Simulation summary

* C$_2$H$_8$Co$_2$O$_8$P$_2$ (P2$_1$/c): r2SCAN+rVV10 shear modulus 18.3 GPa, Young's modulus 49.3 GPa, Poisson ratio 0.35, density 2.82 g/cm³, hydrostatic bulk modulus 47.2 GPa, universal anisotropy index 6.5
* La$_2$Br$_5$ (P2$_1$/m): r2SCAN+rVV10 shear modulus 15.6 GPa, Young's modulus 39.7 GPa, Poisson ratio 0.27, density 5.02 g/cm³, hydrostatic bulk modulus 28.3 GPa, universal anisotropy index 0.50
* YbCuAl (P-62m): r2SCAN meta-GGA shear modulus 39.7 GPa, Young's modulus 101 GPa, Poisson ratio 0.27, density 7.81 g/cm³, hydrostatic bulk modulus 73.5 GPa, universal anisotropy index 0.56
* Ca$_2$YCu$_2$ (P4/mbm): r2SCAN meta-GGA shear modulus 20.7 GPa, Young's modulus 53.7 GPa, Poisson ratio 0.30, density 3.93 g/cm³, hydrostatic bulk modulus 44.1 GPa, universal anisotropy index 0.33
* La$_4$Ti$_3$O$_{12}$ (P$\bar{1}$): r2SCAN meta-GGA shear modulus 70.4 GPa, Young's modulus 179 GPa, Poisson ratio 0.27, density 5.99 g/cm³, hydrostatic bulk modulus 127 GPa, universal anisotropy index 0.24
* cubic Laves phase PrMg$_2$: r2SCAN meta-GGA shear modulus 20.8 GPa, Young's modulus 53.0 GPa, Poisson ratio 0.28, density 3.80 g/cm³, hydrostatic bulk modulus 39.6 GPa, universal anisotropy index 0.45
* C10H2F4 (P21/c): r2SCAN+rVV10 shear modulus 4.9 GPa, Young's modulus 13.1 GPa, Poisson ratio 0.34, density 1.76 g/cm³, hydrostatic bulk modulus 12.4 GPa, universal anisotropy index 5.4
* Zr$_3$PdPt$_2$In$_2$Al (Amm2): r2SCAN meta-GGA shear modulus 67.2 GPa, Young's modulus 175 GPa, Poisson ratio 0.30, density 10 g/cm³, hydrostatic bulk modulus 146 GPa, universal anisotropy index 0.54
* La$_3$AgAl$_3$Si$_2$ (P$\bar{6}$2m): r2SCAN meta-GGA shear modulus 28.6 GPa, Young's modulus 75.9 GPa, Poisson ratio 0.33, density 5.34 g/cm³, hydrostatic bulk modulus 71.6 GPa, universal anisotropy index 5.7
* ScVCu4Zn2 (P4/mmm): r2SCAN meta-GGA shear modulus 51.7 GPa, Young's modulus 136 GPa, Poisson ratio 0.32, density 7.41 g/cm³, hydrostatic bulk modulus 123 GPa, universal anisotropy index 3.1
* AgMn$_4$Se$_8$ (F$\bar{4}$3m): r2SCAN meta-GGA shear modulus 15.9 GPa, Young's modulus 43.0 GPa, Poisson ratio 0.35, density 5.47 g/cm³, hydrostatic bulk modulus 48.7 GPa, universal anisotropy index 0.39
* Cu$_2$GeTe$_2$Se (Cmc2$_1$): r2SCAN meta-GGA shear modulus 26 GPa, Young's modulus 68 GPa
* BiPt$_5$Se$_3$ (Pc): r2SCAN meta-GGA shear modulus 41 GPa, Young's modulus 111 GPa
* Fe(SeO$_3$)$_2$ (P2$_1$/c): r2SCAN+U shear modulus 19.7 GPa, Young's modulus 47.9 GPa, Poisson ratio 0.22, density 3.86 g/cm³, hydrostatic bulk modulus 24.4 GPa, universal anisotropy index 4.8
* Pd$_2$CuAu (P4/mmm): r2SCAN meta-GGA shear modulus 47.1 GPa, Young's modulus 129 GPa, Poisson ratio 0.37, density 13.3 g/cm³, hydrostatic bulk modulus 170 GPa, universal anisotropy index 1.2
* ScPdIn (P$\bar{6}$2m): r2SCAN meta-GGA shear modulus 34.8 GPa, Young's modulus 94.0 GPa, Poisson ratio 0.35, density 7.61 g/cm³, hydrostatic bulk modulus 102 GPa, universal anisotropy index 0.68